Task: estimate the r2SCAN+rVV10 with HSE06 band edges result for a missing O atom (v(O)) in C15H18N2O2S [P-1] (site 2i at 0.37 0.4 0.71).
Answer: zero-phonon line for electron capture in charge state +1 3.60 eV, lattice relaxation energy for electron capture by the +1 charge state 0.32 eV, avg. phonon energy (e⁻ capture at q = +1) 116 meV, classical barrier for nonradiative electron capture in the +1 charge state 8.51 eV, PL peak position for radiative electron capture by the +1 charge state 3.29 eV and emission bandwidth at 300 K for electron capture by a center of charge +1 0.46 eV

Q: What does hybrid DFT (HSE06) give for MgIn2HfO6 [R3] (-1.5% uniaxial strain along [11-20])?
A: The cell parameter a is 5.390 Å, the c-axis lattice parameter is 14.48 Å, the ρ_calc is 7.308 g/cm³, the avg. NN distance rNN is 2.059 Å, the minimum distance from Mg to its nearest neighbors is 2.050 Å and the distance from magnesium to the furthest atom in its first coordination sphere is 2.228 Å.

Task: estimate the DFT (PBEsol) result for Ta2NbWC4 [P4mm].
Answer: calculated bandgap 0.00 eV

Q: What does hybrid DFT (HSE06) give for Ca2MnBr6 [P-31m]?
A: The maximum magnitude of the atomic-sphere moment μ(Mn) is 4.58 Bohr magnetons.

Q: What does r2SCAN+rVV10 give for AmI2 [P21/c]?
A: The vibrational free energy at 50 K is 10 meV atom⁻¹, the vibrational free energy at 100 K is -1 meV atom⁻¹, the vibrational free energy at 200 K is -40 meV atom⁻¹, the vibrational free energy at 298 K is -91 meV atom⁻¹, the vibrational free energy at 600 K is -292 meV atom⁻¹ and the vibrational free energy at 1000 K is -619 meV atom⁻¹.

Q: What does DFT (r2SCAN) give for CuAuF4 [P-1]?
A: The volume is 14.0 Å³/atom.

Task: estimate the DFT (r2SCAN) result for Hg6S5Te [P3m1].
Answer: ρ_calc 7.501 g/cm³, avg. NN distance rNN 2.589 Å, cell parameter a 4.264 Å, c-axis lattice parameter 20.97 Å and avg. NN distance at the Hg site (4 neighbors) 2.618 Å

Task: estimate the DFT (r2SCAN) result for SrCaB5O9Cl·H2O [P1].
Answer: average volume of strontium atoms by Bader partitioning 17.8 Å3, average volume of calcium atoms by Bader partitioning 12.2 Å3, average volume of hydrogen atoms by Bader partitioning 1.8 Å3, average volume of boron atoms by Bader partitioning 1.3 Å3, average volume of oxygen atoms by Bader partitioning 13.8 Å3 and average volume of chlorine atoms by Bader partitioning 30.3 Å3

Task: estimate the r2SCAN+rVV10 result for Ce2SnBr8 [C2/m].
Answer: EFG Vzz (Sn) 6.21 ×10²¹ V/m² and EFG asymmetry (Sn) 0.11

Q: What does DFT (r2SCAN) give for Ba2GaNpO6 [Fm-3m]?
A: The net spin moment is 0.20 Bohr magnetons per atom.

Q: What does hybrid DFT (HSE06) give for the (01-15) surface of Th3N4 [R-3m] (N-terminated, with ThN beneath, from the bulk band edges)?
A: The surface electron affinity (EA) is 1.41 eV.

Q: What does hybrid DFT (HSE06) give for the O self-interstitial (O(i)) in B2O3-II?
A: The (+/0) donor level above the valence band is 2.41 eV, the (+/0) donor level below the conduction band is 8.23 eV, the (0/2-) transition level above the valence band is 4.43 eV and the (0/2-) transition level below the conduction band is 6.21 eV.

Task: estimate the DFT (r2SCAN) result for BiNbO4 [P-1].
Answer: elastic stiffness C44 37.0 GPa, elastic stiffness C55 64.9 GPa, elastic stiffness C66 55.0 GPa, elastic stiffness C14 -9.0 GPa, elastic stiffness C15 -12.5 GPa and elastic stiffness C16 17.4 GPa

Q: What does r2SCAN+SOC give for free carriers (electrons) in perovskite YGaO3?
A: The 600 K Seebeck coefficient when doped to 1e+18 carriers per cubic centimeter is -488 μV/K, the 600 K Seebeck coefficient when doped to 1e+19 carriers per cubic centimeter is -293 μV/K and the 600 K Seebeck coefficient when doped to 1e+20 carriers per cubic centimeter is -121 μV/K.

Task: estimate the hybrid DFT (HSE06) result for TaIrSi [Pnma].
Answer: E_f -1.00 eV per atom

Task: estimate the rVV10 result for GeO2 [Ibam] (at 6 GPa) (remark: doubtful: it relaxed to a cell whose proportions differ from the given one's by over 8%).
Answer: lowest ω_opt(Γ) (< 0 if imaginary) 131.7 cm^-1